Calculated properties

- Nb4GaC2Sb in P-6m2: r2SCAN real part of the dielectric function at 633 nm 0.79, imaginary dielectric function ε_2(633 nm) 24
- CaPdAg4 in F-43m: r2SCAN real part of the dielectric function at 633 nm -9.1, imaginary dielectric function ε_2(633 nm) 9.6
- Pd8Ge2As in C2/m: r2SCAN real part of the dielectric function at 633 nm -1.0, imaginary dielectric function ε_2(633 nm) 19
- LaZrIr2Al in I-4m2: r2SCAN real part of the dielectric function at 633 nm 6.9, imaginary dielectric function ε_2(633 nm) 14
- BaMg9Au2 in I41/amd: r2SCAN real part of the dielectric function at 633 nm -16, imaginary dielectric function ε_2(633 nm) 18
- MgPd6Zn5 in Cmmm: r2SCAN real part of the dielectric function at 633 nm -6.9, imaginary dielectric function ε_2(633 nm) 10
- NiIr2Cu in P4mm: r2SCAN real part of the dielectric function at 633 nm -22, imaginary dielectric function ε_2(633 nm) 34
- Ca3Mg7Zn2 in R-3m: r2SCAN real part of the dielectric function at 633 nm -14, imaginary dielectric function ε_2(633 nm) 9.3
- Rh2ZnIn in P4/mmm: r2SCAN real part of the dielectric function at 633 nm -0.44, imaginary dielectric function ε_2(633 nm) 20
- La2Cu2AsO2Se in P4mm: r2SCAN real part of the dielectric function at 633 nm 6.2, imaginary dielectric function ε_2(633 nm) 0.94
- La2MgIr3Sb4 in P-4m2: r2SCAN real part of the dielectric function at 633 nm 4.3, imaginary dielectric function ε_2(633 nm) 13
- Zr3NiAu2Zn3 in P-62m: r2SCAN real part of the dielectric function at 633 nm -2.0, imaginary dielectric function ε_2(633 nm) 25
- Ru4AlGe3 in P4/mmm: r2SCAN real part of the dielectric function at 633 nm 6.7, imaginary dielectric function ε_2(633 nm) 13
- ScMg3 in P4/mmm: r2SCAN real part of the dielectric function at 633 nm -5.2, imaginary dielectric function ε_2(633 nm) 15
- LaCu2Zn in R3m: r2SCAN real part of the dielectric function at 633 nm -11, imaginary dielectric function ε_2(633 nm) 14
- Ag4SnTe5 in I4/m: r2SCAN+rVV10 real part of the dielectric function at 633 nm -3.8, imaginary dielectric function ε_2(633 nm) 11
- DyBe13 in Fm-3c: r2SCAN real part of the dielectric function at 633 nm 3.5, imaginary dielectric function ε_2(633 nm) 17
- Cu5Ga in C2/m: r2SCAN real part of the dielectric function at 633 nm -13, imaginary dielectric function ε_2(633 nm) 3.9
- Mg4IrBi in C2/c: r2SCAN real part of the dielectric function at 633 nm 2.2, imaginary dielectric function ε_2(633 nm) 15
- La2SbTe in P4/mmm: r2SCAN+rVV10 real part of the dielectric function at 633 nm 7.2, imaginary dielectric function ε_2(633 nm) 6.1
- Ba4Re6O19 in I23: r2SCAN real part of the dielectric function at 633 nm 1.1, imaginary dielectric function ε_2(633 nm) 3.2
- Ca2PdSn6 in Amm2: r2SCAN real part of the dielectric function at 633 nm -4.0, imaginary dielectric function ε_2(633 nm) 19
- C15 HoRh2: r2SCAN real part of the dielectric function at 633 nm -13, imaginary dielectric function ε_2(633 nm) 26
- CaCo2Zn in R3m: r2SCAN real part of the dielectric function at 633 nm 2.4, imaginary dielectric function ε_2(633 nm) 15
- Pd4Pt3Cu2 in C2/m: r2SCAN real part of the dielectric function at 633 nm -18, imaginary dielectric function ε_2(633 nm) 20
- KHg2-type SrAl2: r2SCAN real part of the dielectric function at 633 nm 11, imaginary dielectric function ε_2(633 nm) 32
- VCo3 in Pm-3m: r2SCAN real part of the dielectric function at 633 nm -1.5, imaginary dielectric function ε_2(633 nm) 48
- Nb15W in Cmmm: r2SCAN real part of the dielectric function at 633 nm -2.2, imaginary dielectric function ε_2(633 nm) 20
- PaPuP2 in R-3m: r2SCAN real part of the dielectric function at 633 nm 3.2, imaginary dielectric function ε_2(633 nm) 14
- Ti2IrPdCu2In2 in P-4m2: r2SCAN real part of the dielectric function at 633 nm 1.7, imaginary dielectric function ε_2(633 nm) 20
- Pt8Ga2As in P4/mmm: r2SCAN real part of the dielectric function at 633 nm -1.4, imaginary dielectric function ε_2(633 nm) 46
- CePd2Al3 in P6/mmm: r2SCAN real part of the dielectric function at 633 nm -5.7, imaginary dielectric function ε_2(633 nm) 12